Simulation summary

Compound, Space group, System, Functional, Remark, Result
CaMgNiGe2, I-4m2, -, DFT (r2SCAN), -, formation energy -0.45 eV/atom
La2Pd2Zn15, R-3m, -, DFT (r2SCAN), "metallic, and in good metals electrons carry most of the heat", bulk over shear modulus 2.05; longitudinal sound speed 4.38 km/s; transverse sound speed 2.38 km/s; mean sound speed 2.66 km/s; Debye temperature 312 K; minimum lattice thermal conductivity 0.79 W/(m K)
monoclinic OsSbTe, No. 4, -, r²SCAN+rVV10, -, volume 22.3 Å³/atom
Ga6As5Sb, P3m1, -, M06-2X, -, computed band gap 3.17 eV
orthorhombic IrPbTlO4, No. 74, -, DFT (r2SCAN), -, mean Bader basin volume (Tl) 28.5 Å³; mean Bader basin volume (Pb) 20.0 Å³; mean Bader basin volume (Ir) 12.8 Å³; mean Bader basin volume (O) 12.7 Å³
NiCoMnTe3, P21/m, -, r²SCAN+rVV10, -, "sizes of spin moments (with spin-orbit coupling, Ni) 0.45 μB; sizes of spin moments (with spin-orbit coupling, Co) 1.81 μB; sizes of spin moments (with spin-orbit coupling, Mn) 3.83 μB"
Pt2Al3, P-3m1, -, DFT (r2SCAN), -, highest phonon frequency 402 cm-1; mean phonon frequency 212 cm-1; Debye temperature of the mean phonon frequency 407 K; widest phonon gap 12 cm-1; zero point energy 39.4 meV/atom; isochoric specific heat at 298 K 0.239 J/(g K)
monoclinic FeMgF5, No. 14, -, r²SCAN+U, -, volume 12.2 Å³/atom
monoclinic HgCd2Mg3Te6, No. 8, uniaxial strain ∥ [100]: -1.5%, DFT (PBEsol), -, volume 33.7 Å³/atom
tetragonal AgDyLa2, No. 139, -, DFT (r2SCAN), -, net magnetic moment 1.23 μB/atom
LiNbO3-type SnZnO3, -, uniaxial strain ∥ [0001]: +1.5%, DFT (r2SCAN), without LO-TO splitting, highest zone-center phonon frequency 694 cm-1
RbCuPaTe4, P21/m, -, r²SCAN+rVV10, -, states at the Fermi level 0.16 per eV per atom
amorphous tungsten-oxygen (25 at.% W and 75 at.% O), -, "tantalum-for-tungsten substitution, site-averaged, E_F at the VBM, referenced to bcc Ta and bcc W", DFT (r2SCAN), the same calculation in HSE06 failed its lab check; a learned potential made the glass, formation energy (charge 0) -0.40 eV; formation energy (charge -1) 0.01 eV; formation energy (charge -2) 2.71 eV; formation energy (charge -3) 5.66 eV
cubic InAuY2, No. 225, -, DFT (r2SCAN), -, nearest neighbours (Y–Au) 3.19 Å; nearest neighbours (Y–In) 3.19 Å
cubic diamond (C), -, substitutional arsenic impurity next to a substitutional magnesium impurity, DFT (r2SCAN), -, transition level above valence band (+1/0) 1.88 eV; transition level above valence band (0/-1) 2.80 eV
trigonal Cu2NaAgSe2, No. 164, -, DFT (PBEsol), -, volume 18.3 Å³/atom
monoclinic BiDy2K3Te6, No. 12, -, r²SCAN+rVV10, -, electron density of states mass 1.7 m_e; effective density of conduction states at 300 K 5.4e+19 per cm³; distance to the next conduction band 0.10 eV; hole mass 1.8 m_e; hole density of states mass 3.6 m_e; effective density of valence states at 300 K 1.7e+20 per cm³
orthorhombic Co3CrV2Ta6, No. 71, -, PBEsol+DMFT, -, largest lasting moment of a d shell in the paramagnet 0.500 μB; largest instantaneous moment of a d shell 1.792 μB; mass enhancement of the quasiparticles 1.522
monoclinic Zr32ZnTe31, No. 8, -, DFT (r2SCAN), -, computed band gap 0.00 eV
orthorhombic FeTiHf, No. 74, -, r²SCAN + spin-orbit coupling, -, spin magnetisation 0.05 T
RbLi(NH2)2, Pnma, -, r²SCAN+rVV10, -, distance to the next valence band 0.00 eV
tetragonal AgSrTeF, No. 129, -, DFT (r2SCAN), -, electron mass (in the ab plane) 0.25 m_e; electron mass (along c) 0.34 m_e
orthorhombic ordered HfSe0.5S0.5, No. 74, -, PET-OMat-S (machine-learned potential), -, lowest optical phonon at the zone centre (negative if imaginary) 72.15 cm⁻¹
trigonal Rh9La3B2As, No. 164, -, DFT (r2SCAN), -, plasma frequency 2.61 eV; rms Fermi velocity 3.01 ×10⁵ m/s; resistivity times mean free path 29.3 ×10⁻¹⁶ Ω m²; lowest plasma frequency 2.41 eV; highest plasma frequency 2.71 eV; resistivity times mean free path along best axis 28.7 ×10⁻¹⁶ Ω m²
a-Sn0.64Ge0.21In0.15Ox, -, -, r²SCAN with HSE06's shift, a learned potential made the glass, computed Tauc gap 2.410 eV; refractive index at 633 nm 2.030
monoclinic Au2BaAs2, No. 11, -, DFT (r2SCAN), "metallic, and in good metals electrons carry most of the heat", bulk over shear modulus 3.25; longitudinal sound speed 3.31 km/s; transverse sound speed 1.55 km/s; mean sound speed 1.74 km/s; Debye temperature 182 K; minimum lattice thermal conductivity 0.44 W/(m K)
CoNi3Mn2, P3m1, -, hybrid DFT (HSE06), -, density of states within about 0.2 eV of the Fermi level 0.422 states/eV per atom; spin polarisation near the Fermi level -46.74 %; largest spin moment on one atom 4.197 μB
tetragonal InPS4, No. 82, -, DFT (r2SCAN), signs depend on the cell's orientation, electrons' part of the Pockels coefficient (r41) 2.98 pm/V; electrons' part of the Pockels coefficient (r13) 3.19 pm/V; electrons' part of the Pockels coefficient (r63) 3.14 pm/V; electrons' part of the Pockels coefficient (r51) 3.04 pm/V
KCO2N3, P21/c, -, DFT (r2SCAN), -, elastic constant (C44) 9.0 GPa; elastic constant (C55) 11.8 GPa; elastic constant (C66) 10.4 GPa; elastic constant (C15) 5.7 GPa; elastic constant (C25) -1.9 GPa; elastic constant (C35) 3.0 GPa
triclinic Nb2O2IBr3, No. 1, "uniaxial strain ∥ [010]: +3%, transverse dimensions constant", HSE06+D3(BJ), without LO-TO splitting, highest zone-center phonon frequency 527 cm-1
rhombohedral IrNi2ZnO6, No. 146, -, r²SCAN+U and HSE06, -, largest longitudinal e 1.72 C/m²; largest longitudinal d 18.2 pC/N; largest shear d 34.6 pC/N; size of hydrostatic d 3.2 pC/N; largest longitudinal g 78.6 mV m/N; largest thickness coupling k2 6.2 %
orthorhombic NiLi2O2, -, temp. 300 K, r²SCAN+U, -, frequency below which heat is carried (50%) 122 cm-1; frequency below which heat is carried (90%) 266 cm-1